Simulation summary

In2S3 (R-3c); PBEsol; volume of the unit cell (hexagonal axes, Z = 6) 659.0 Å³
alarsite (aluminum arsenate); r²SCAN+D4; cell volume (Z = 3) 241.7 Å³; volume per atom 13.43 Å³
Cr8MgGa (P-1); r2SCAN; unit cell volume (10 atoms) 120.9 Å³; volume per atom 12.09 Å³
Ti$_2$ZnGe (P4/mmm); LDA; unit cell volume 57.82 Å³; number of atoms in the cell 4
TaAlB$_4$ (P6/mmm); r2SCAN; unit-cell volume (Z = 1) 52.80 Å³; volume per atom 8.800 Å³
BC$_2$N (P222$_1$); PBE; cell volume 47.39 Å³; number of atoms in the cell 8
bismuth telluroiodide (BiTeI) (P3m1); revTPSS; volume of the conventional unit cell (3 atoms) 119.8 Å³
Tl$_3$BiSe$_4$ (I4/mmm); LDA; cell volume V (16 atoms) 424.3 Å³
LaCo$_2$NiB$_2$ (Cmmm); r2SCAN; volume of the unit cell 138.5 Å³; number of formula units Z 2; volume per atom 11.54 Å³
CsRhS$_2$ (R3m); PBEsol; conventional cell volume (hexagonal axes, 12 atoms) 259.9 Å³
μ-Ta$_6$Co$_7$; r2SCAN; cell volume V (hexagonal axes, Z = 3) 525.3 Å³
hcp silver (P6$_3$/mmc); SCC-DFTB (tight binding); cell volume V (2 atoms) 38.59 Å³
gallium (Ga) (R$\bar{3}$m); PET-OMat-S (machine-learned potential); cell volume (hexagonal axes, 36 atoms) 823.5 Å³; volume per atom 22.87 Å³
Ti$_4$Co$_7$Si$_4$ (C2/c); r2SCAN; cell volume (Z = 4) 722.4 Å³; volume per atom 12.04 Å³
SnC$_2$ (P$\bar{3}$m1); PBEsol; unit cell volume (6 atoms) 77.61 Å³
NiAg$_8$ (I4/mmm); SOGGA; unit cell volume 282.6 Å³; number of formula units Z 2